Computed values

HSE06 predicts that interstitial As in ZnInGaO4 in R3m has a (3+/+) defect level above the top of the valence band of 2.41 eV, a (3+/+) defect level below the bottom of the conduction band of 0.62 eV, a (+/0) defect level above the top of the valence band of 3.00 eV and a (+/0) defect level below the bottom of the conduction band of 0.03 eV. r2SCAN predicts that YCo2Si2 in I4/mmm, tetragonal has a mass density of 6.05 g cm⁻³, an energy above the lowest-energy combination of other phases of -96 meV/atom, a cohesive energy per atom of 5.34 eV/atom and a density of states at the Fermi energy of 0.42 per eV per atom.